{"formula": "GaN(10-10) covered by YB2", "xc": "DFT (r2SCAN)", "interfacial energy [J m⁻²]": 0.96}